{"formula": "monoclinic Ca₆CuN", "sg": "C2/m", "xc": "r2SCAN+rVV10", "atomic volume [Å3/atom]": 30.4}